Simulation summary

When Co7Fe in Im-3m, #229 is calculated with r²SCAN, the ρ is 8.79 g/cc, the signed distance to the hull of all other phases (positive above) is 4 meV atom⁻¹, the cohesive energy is 4.77 eV/atom and the D(E_F) is 0.83 per eV per atom.
When indium oxide in C2/m, #12 is calculated with GGA-PBEsol, the softest optical mode frequency at q = 0 (negative if unstable) is 63.58 cm^-1.